{"formula": "Hf2Ge", "sg": "I4/mcm", "xc": "optB88-vdW", "unit cell volume [Å³]": 235.4, "number of atoms in the cell": 12}
{"formula": "Ga6PNAs4", "sg": "Pmm2, #25", "xc": "PET-OMat-S (machine-learned potential)", "unit cell volume (12 atoms) [Å³]": 250.8}
{"formula": "CoFe2Ge", "sg": "P4/mmm, #123", "xc": "DFT-PBEsol", "unit cell volume (4 atoms) [Å³]": 45.26}
{"formula": "Zn3Y2Gd", "sg": "P-3m1, #164", "xc": "DFT-r2SCAN", "unit cell volume [Å³]": 136.6, "number of atoms in the cell": 6, "volume per atom [Å³]": 22.77}
{"formula": "Cd4ZrCaSb4", "sg": "P2/m, #10", "xc": "RPBE", "unit cell volume (10 atoms) [Å³]": 290.8}
{"formula": "LiAuI4O12", "sg": "C2, #5", "xc": "DFT-r2SCAN", "unit cell volume [Å³]": 573.1, "number of atoms in the cell": 36}
{"formula": "NbNO", "sg": "I41md, #109", "xc": "r2SCAN+rVV10", "unit cell volume [Å³]": 156.9, "number of formula units Z": 4}
{"formula": "CoCu", "sg": "P2/m", "xc": "DFT-PBEsol", "unit cell volume (Z = 3) [Å³]": 65.17}
{"formula": "Ti2BCl2", "sg": "R-3m", "xc": "rev-vdW-DF2", "unit cell volume (hexagonal axes, 15 atoms) [Å³]": 241.6}
{"formula": "Mg13Cu2O16", "sg": "C2/m, #12", "xc": "r2SCANh", "unit cell volume [Å³]": 580.9, "number of formula units Z": 2}
{"formula": "YGa", "sg": "Cmcm", "xc": "optB88-vdW", "unit cell volume [Å³]": 191.1, "number of formula units Z": 4}
{"formula": "SnS", "sg": "P-6m2", "xc": "PET-OMat-S (machine-learned potential)", "unit cell volume (2 atoms) [Å³]": 50.24}
{"formula": "TcKO3", "sg": "Pm-3m, #221", "xc": "DFT-r2SCAN", "unit cell volume (Z = 1) [Å³]": 58.65, "volume per atom [Å³]": 11.73}
{"formula": "ordered PbTe0.75S0.25", "sg": "Pm-3m, #221", "xc": "DFT-r2SCAN", "unit cell volume [Å³]": 264.8, "number of atoms in the cell": 8, "volume per atom [Å³]": 33.10}
{"formula": "PbTlPd3S2", "sg": "R-3m, #166", "xc": "DFT-r2SCAN", "unit cell volume (hexagonal axes, Z = 3) [Å³]": 430.1}
{"formula": "Zn2SSe", "sg": "P3m1", "xc": "PET-OMAD-S (machine-learned potential)", "unit cell volume [Å³]": 83.06, "number of atoms in the cell": 4}